Simulation summary

MoRhPdPt (P4mm)
functional: r2SCAN
ε_1 at 633 nm: -13
absorptive part ε_2 of the complex permittivity for 633 nm light: 37

Cu3 Ni1 Rh1 (#44)
functional: HSE06
calculated VBM–CBM gap: 0.00 eV

As4 La3 Zr1 (#65)
functional: r2SCAN+rVV10
mean Bader charge on lanthanum atoms: 1.60 e
mean Bader charge on zirconium atoms: 1.78 e
mean Bader charge on arsenic atoms: -1.65 e

Au1 F6 O3 Ru2 (#8), F(1s) photoemission peak
functional: HSE06
E_B measured from E_VBM: 680.64 eV

ungemachite (K3Na8Fe(NO3)2(SO4)6·6H2O)
functional: r2SCAN+U+rVV10
valence band edge splitting ΔE_v between spin channels: 0.00 eV
CBM offset between the two spin channels: 1.65 eV

Be1 Co1 Np1 P2 (#119)
functional: r2SCAN
volume-normalized absorption cross section of a small nanosphere in water (400–700 nm): 16 μm²/μm³
volume-normalized absorption cross section of a small nanosphere in water (700–1350 nm): 5.1 μm²/μm³

Ga3 K2 (#139)
functional: r2SCAN
remark: without LO-TO splitting
top zone-centre optical mode: 278 1/cm

Na3Rh(NO2)6 (R-3m)
functional: r2SCAN
C11: 59.3 GPa
C12: 30.3 GPa
C13: 23.5 GPa
C33: 61.3 GPa
C44: 23.7 GPa
C14: 6.1 GPa

Co1 Cr1 Fe1 Pb1 (#216), on the lattice of CrFeCoGe
functional: PBEsol
net magnetic moment μ: 0.76 Bohr magnetons per atom

Ag1 Al1 O4 Si1 (#82), at 600 K
functional: r2SCAN
frequency at 50% cumulative lattice thermal conductivity for 100 nm grains: 146 1/cm
frequency at 90% cumulative lattice thermal conductivity for 100 nm grains: 495 1/cm

WN(10-12)/HfSiS(001) interface
functional: r2SCAN+rVV10
smallest cross-interface atomic separation: 2.35 Å

Br6 Hg1 U1 (#2)
functional: r2SCAN+U
per-atom electron population of the occupied Hg(5d) states: 10
occupied Hg 5d band center relative to the valence band maximum: -5.99 eV
per-atom electron population of the occupied U(6d) states: 2.2
per-atom electron population of the occupied U(5f) states: 2.8
occupied U 5f band center relative to the valence band maximum: -0.55 eV
per-atom electron population of the occupied Br(4p) states: 5.3

B2 Mn1 O6 Si1 (#148), at 300 K
functional: r2SCAN+U
frequency at 50% cumulative lattice thermal conductivity: 114 1/cm
frequency at 90% cumulative lattice thermal conductivity: 358 1/cm

Al2 Se2 Te1 (#109)
functional: r2SCAN+rVV10
single-axis rms displacement u_rms (Al, 0 K): 0.054 Å
single-axis rms displacement u_rms (Te, 0 K): 0.047 Å
single-axis rms displacement u_rms (Se, 0 K): 0.045 Å

Ba1 Ga2 In1 Zn1 (#44)
functional: r2SCAN
bulk modulus K: 50 GPa

Bi1 Ge2 Te4 (#63)
functional: r2SCAN+rVV10
Fermi-level density of states: 0.56 per eV per atom

Ag1 O4 P1 Zn1 (#4), Ag self-interstitial, in equilibrium with the phases into which the crystal would decompose
functional: r2SCAN with HSE06 band edges
defect formation energy ΔH_D,q (q = +1, E_F = E_V): -0.88 eV
defect formation energy ΔH_D,q (q = -1, E_F = E_V): 5.15 eV

Ca1 Hf1 O6 Sn1 Sr1 (#216)
functional: r2SCAN
O NQCC (absolute value): 1.97 MHz
highest ν_NQR(O): 0.573 MHz

Sr3Mg2Cu2Sb4 (P-3m1), electrons
functional: r2SCAN+SOC
remark: The undoped crystal's own electrons and holes change the coefficient by 10 μV/K or more up to 10¹⁹ per cm³ at 600 K and up to 10²⁰ at 900 K, and the second set's often at heavier doping and lower temperature too. Those values, of which some even have their sign reversed, hang on the gap, and on giving electrons and holes the same relaxation time. r2SCAN usually makes a gap too narrow. HSE06 gives these bands a gap of 0.60 eV
300 K Seebeck coefficient when doped to 1e+18 carriers per cubic centimeter: -540 uV/K
300 K Seebeck coefficient when doped to 1e+19 carriers per cubic centimeter: -344 uV/K
300 K Seebeck coefficient when doped to 1e+20 carriers per cubic centimeter: -158 uV/K
300 K Seebeck coefficient when doped to 1e+21 carriers per cubic centimeter: -54 uV/K

Gd1 O2 (#12)
functional: r2SCAN
C46: 15.4 GPa

ErAu3 (Pmmn)
functional: r2SCAN
unscreened plasma energy ħω_pl: 5.0 eV
v_F,rms: 0.76 ×10⁶ m/s
ħω_ln: 8.0 meV
α²F(ω)/ω-weighted RMS phonon energy: 9.6 meV
Eliashberg function moment 2∫ω α²F(ω) dω: 31 meV²
phonon energy at which the cumulative electron-phonon coupling λ(ω) reaches half its total: 8.1 meV

In1 Zn1 (#194)
functional: r2SCAN
formation enthalpy: 0.01 eV/atom

La4CuO7 (C2/m), +0.8% uniaxial strain along [100]
functional: MACE-MPA-0 (machine-learned potential)
cell volume per atom: 15.5 Å³ per atom

Mg1 Mn2 O8 P2 (#1)
functional: r2SCAN+SOC
magnetocrystalline anisotropy constant: 0.094 MJ/m³
magnetic anisotropy ΔE: 0.048 meV per magnetic atom